Task: estimate the r2SCAN result for intermetallic TaNb (Pm-3m, No. 221).
Answer: volume of the unit cell 36.15 Å³ and number of formula units Z 1

Task: estimate the PET-MAD-S 1.6+D3(BJ) (machine-learned potential) result for hexagonal tungsten disilicide (P6₂22, No. 180).
Answer: volume of the unit cell (Z = 3) 117.5 Å³ and volume per atom 13.05 Å³

Task: estimate the r2SCAN result for AgGeSeF (P4/nmm, No. 129).
Answer: volume of the unit cell (Z = 2) 140.6 Å³

Q: What does r2SCAN give for intermetallic YMg₃Rh (Cmcm, No. 63)?
A: The volume of the unit cell is 525.4 Å³ and the number of atoms in the cell is 20.

Q: What does HISS give for Zr₆CN₄O (C2, No. 5)?
A: The volume of the unit cell is 288.8 Å³, the number of formula units Z is 2 and the volume per atom is 12.03 Å³.

Task: estimate the r2SCAN result for In8N2AsP3Sb2 (C2).
Answer: volume of the unit cell 797.3 Å³ and number of atoms in the cell 32

Q: What does r2SCAN give for intermetallic TaW₂Mo₂ (I4/mmm, No. 139)?
A: The volume of the unit cell is 161.7 Å³ and the number of formula units Z is 2.

Q: What does r2SCAN give for KRbH2 (P4/mmm)?
A: The volume of the unit cell is 83.59 Å³ and the number of atoms in the cell is 4.

Task: estimate the r2SCAN+D3(BJ) result for Zn₂GeO₄ (zinc germanate) (R-3, No. 148).
Answer: volume of the unit cell (hexagonal axes, Z = 18) 1659 Å³ and volume per atom 13.17 Å³

Task: estimate the r2SCAN+rVV10 result for AgOsOCl₄ (P-1, No. 2).
Answer: volume of the unit cell (14 atoms) 306.2 Å³ and volume per atom 21.87 Å³

Task: estimate the r2SCAN+rVV10 result for tetragonal cobalt(II) selenide.
Answer: volume of the unit cell 73.96 Å³, number of formula units Z 2 and volume per atom 18.49 Å³

Q: What does r2SCAN give for KY(TeO₃)₂ (Pnma, No. 62)?
A: The volume of the unit cell is 704.4 Å³, the number of formula units Z is 4 and the volume per atom is 17.61 Å³.

Task: estimate the r2SCAN result for intermetallic La₂YbPd₂ (Cmmm, No. 65).
Answer: volume of the unit cell (10 atoms) 282.7 Å³ and volume per atom 28.27 Å³

Q: What does r2SCAN+rVV10 give for BiAlO3 (R-3)?
A: The volume of the unit cell (hexagonal axes) is 422.1 Å³, the number of atoms in the cell is 30 and the volume per atom is 14.07 Å³.

Task: estimate the PET-OMat-S (machine-learned potential) result for CaCoNiSi2 (I-4m2).
Answer: volume of the unit cell (Z = 2) 151.4 Å³

Q: What does TM give for Ag2Cu2TiS4 (I-42m)?
A: The volume of the unit cell is 349.5 Å³ and the number of atoms in the cell is 18.

Q: What does r2SCAN+rVV10 give for BaAcSbTe (R3m, No. 160)?
A: The volume of the unit cell (hexagonal axes, 12 atoms) is 493.3 Å³.

Q: What does MACE-MPA-0 (machine-learned potential) give for intermetallic MnPd₄Zn (P2₁/m, No. 11) (remark: not the ground state)?
A: The volume of the unit cell is 181.3 Å³ and the number of formula units Z is 2.

Task: estimate the r2SCAN+rVV10 result for InSnTe2 (R-3m).
Answer: volume of the unit cell (hexagonal axes) 367.6 Å³ and number of formula units Z 3

Task: estimate the PBEsol result for hafnium vanadium indium carbide (HfV₃In₂C₂) (P3m1, No. 156).
Answer: volume of the unit cell 112.0 Å³ and number of atoms in the cell 8

Q: What does HSE06 give for TlIO₄ (thallium periodate) (I4₁/a, No. 88)?
A: The volume of the unit cell is 470.9 Å³ and the number of formula units Z is 4.

Task: estimate the r2SCAN result for indium yttrium aluminum nitride (InYAl₂N₄) (P-42m, No. 111).
Answer: volume of the unit cell 106.9 Å³, number of atoms in the cell 8 and volume per atom 13.36 Å³

Task: estimate the r2SCAN result for sodium barium mercury arsenide (NaBaHgAs) (F-43m, No. 216).
Answer: volume of the unit cell 467.0 Å³ and number of formula units Z 4

Task: estimate the PBEsol result for Ag7Au2Cu6 (R3).
Answer: volume of the unit cell (hexagonal axes) 719.1 Å³ and number of atoms in the cell 45

Q: What does PBEsol give for lead palladium chloride (Pb₂PdCl₆) (P2₁/c, No. 14) (remark: doubtful: it relaxed to a cell whose proportions differ from the given one's by over 8%)?
A: The volume of the unit cell (Z = 2) is 450.6 Å³.

Q: What does r2SCAN+rVV10 give for PaHTeBr (R3m)?
A: The volume of the unit cell (hexagonal axes) is 298.6 Å³ and the number of atoms in the cell is 12.

Task: estimate the PET-OMat-S (machine-learned potential) result for Hf5CP2N2 (Cm).
Answer: volume of the unit cell (20 atoms) 289.0 Å³

Q: What does r2SCAN give for potassium lithium arsenide (K₂LiAs) (R3m, No. 160) (remark: doubtful: two programs disagree under PBEsol)?
A: The volume of the unit cell (hexagonal axes, Z = 3) is 353.1 Å³ and the volume per atom is 29.43 Å³.

Q: What does SevenNet-0 (machine-learned potential) give for RbPtO₆Cl (P312, No. 149)?
A: The volume of the unit cell (Z = 1) is 138.4 Å³.

Q: What does HSE12s give for intermetallic VCo₂Pb (Fm-3m, No. 225) (remark: doubtful)?
A: The volume of the unit cell is 278.3 Å³, the number of atoms in the cell is 16 and the volume per atom is 17.40 Å³.

Task: estimate the r2SCAN+rVV10 result for barium bismuth tantalum oxide (Ba₂BiTaO₆) (C2/m, No. 12).
Answer: volume of the unit cell (20 atoms) 312.2 Å³ and volume per atom 15.61 Å³

Q: What does r2SCAN+rVV10 give for AgMgPS₄ (Pc, No. 7)?
A: The volume of the unit cell (14 atoms) is 299.6 Å³.